First-principles data

With GGA-PBEsol, we obtain for Hf2CrRh in P4/mmm a lowest optical phonon at the zone centre (negative if imaginary) of 89.85 cm⁻¹.
Calculations on KNaLiBr₃ in #11 with r2SCAN+rVV10 shifted to the HSE06 gap yield an onset of direct absorption at 1 per μm of 5.59 eV, a calculated onset above band gap of 0.05 eV, an onset of direct absorption at 10 per μm of 6.63 eV, a direct absorption at 589 nm of 0.00 per μm and an efficiency of an ideal solar cell 0.5 μm thick by direct absorption of 0.0 %.
Calculations on Cr₃SnN in #115 with r²SCAN yield a volume of 13.9 Å³/atom.
Calculations on LaAu2Al in Pnma with r²SCAN yield a resistivity times mean free path along worst axis of 25.0 ×10⁻¹⁶ Ω m².
Calculations on Ba₂Gd(CO₃)₂F₃ in #60 (temperature: 600 K) with r²SCAN yield a lattice thermal conductivity within one 100 nm grain (a) of 0.88 W/(m K), a lattice thermal conductivity within one 100 nm grain (b) of 0.85 W/(m K) and a lattice thermal conductivity within one 100 nm grain (c) of 0.90 W/(m K).
With r2SCAN+rVV10, we obtain for Imma BaAg2(011) on P21/m Pt6Si5(001) a work of separation of 1.92 J/m², a shortest distance across of 2.66 Å and a contact potential of -2.80 eV.
Calculations on C on N's site in alpha-Si3N4 in P31c (site 2a at 0 0 0.29, in the growth that favours it most) with r2SCAN with HSE06 band edges yield a formation energy with Fermi level at valence band top (charge +1) of 0.33 eV, a formation energy with Fermi level at valence band top (charge 0) of 1.61 eV and a formation energy with Fermi level at valence band top (charge -1) of 4.33 eV.
Calculations on Y₂Zn₇In in #115 with r²SCAN yield a wavelength (dip in reflectance) of 580 nm and a reflectance (dip in reflectance) of 45 %.
Calculations on Ta₂VSiC₄ in #156 (keeping the Ta₂NbSiC₄ lattice) with OFR2 yield a density of states within about 0.2 eV of the Fermi level of 0.557 states/eV per atom.
Calculations on Nb₃Ru₄Sn in #51 with r²SCAN yield a magnetisation of 0.070 T and a spin polarisation at Fermi level of 13 %.
With r²SCAN, we obtain for Ta₈CoSi₃ in #89 (remark: the magnetic order is undecided) a net moment of 0.00 μB/atom.
Calculations on Sr₄GaSi₃ in #25 (+1% [001] uniaxial strain) with GGA-PBEsol yield a calculated band gap of 0.00 eV.